{"formula": "2H-tungsten diselenide", "sg": "P6_3/mmc", "case": "Cl_Se–P_Se pair", "xc": "HSE06", "pairing energy for (Cl_Se–P_Se)^{0} from Cl_Se^{+1} + P_Se^{-1} (> 0 is attractive) [eV]": 0.50}
{"formula": "Pt2Zn", "sg": "P2/m", "xc": "r2SCAN", "bulk elastic modulus [GPa]": 221}
{"formula": "Ho4O7S3Si2", "sg": "I4_1/amd", "xc": "r2SCAN", "mh (∥ ab) [m0]": 2.4, "hole effective mass along c [m0]": 2.1}
{"formula": "ZrTaN", "sg": "P4/nmm", "case": "(210) surface", "xc": "r2SCAN", "electron work function [eV]": 3.4}
{"formula": "BiPd6Zr", "sg": "P4/mmm", "xc": "SevenNet-0 (machine-learned potential)", "volume per atom [Å³/atom]": 17}
{"formula": "FrGaHO10P3", "sg": "C2", "xc": "r2SCAN", "mh* along a [m0]": 3.6}
{"formula": "a-Al0.56Ti0.29Sc0.15O1.645", "xc": "r2SCAN+rVV10", "remark": "a learned potential made the glass; this method failed its lab check; its conductivities tend to be low", "κAF(600 K) [W/(m K)]": 1.61}
{"formula": "NbNiRhCu", "sg": "I-4m2", "xc": "r2SCAN", "distance between the nearest niobium and nickel atoms [Å]": 2.64, "distance between the nearest niobium and rhodium atoms [Å]": 2.64, "distance between the nearest nickel and copper atoms [Å]": 2.64}
{"formula": "Ba2LaMoO6", "sg": "P2_1/c", "xc": "r2SCAN+U", "electron effective mass me* at 7° from the (001) normal [m0]": 5.3, "effective electron mass m*e (⊥ to that direction) [m0]": 0.75}
{"formula": "tolovkite (IrSSb)", "sg": "P2_13", "case": "wavelength: 355, thickness: 2000, diameter: 80, bias: 5, gap: HSE06, bands: semilocal", "xc": "HSE06, with r2SCAN's spin-orbit correction", "calculated photodiode Eg [eV]": 2.08}
{"formula": "B35Fe55Ta10 metallic glass", "xc": "r2SCAN", "remark": "a learned potential made the glass", "volumetric mass density [g/cm3]": 8.63}
{"formula": "RbHf2(PO4)3", "sg": "R-3c", "case": "at 300 K", "xc": "r2SCAN", "a-axis lattice thermal conductivity [W/(m K)]": 1.4, "κ_lat (b axis) [W/(m K)]": 1.4, "κph ∥ c [W/(m K)]": 1.3}